DFT results

Crystal, Space group, Functional, Number of 3d electrons per manganese atom in filled states, VBM-referenced center of mass of the occupied Mn 3d partial DOS [eV], Number of 4s electrons per germanium atom in filled states, VBM-referenced center of mass of the occupied Ge 4s partial DOS [eV], Number of 4p electrons per germanium atom in filled states, VBM-referenced center of mass of the occupied Ge 4p partial DOS [eV]
MnGeF6, P21/c, r²SCAN+U, 5.1, -1.43, 0.5, -9.21, 0.7, -6.38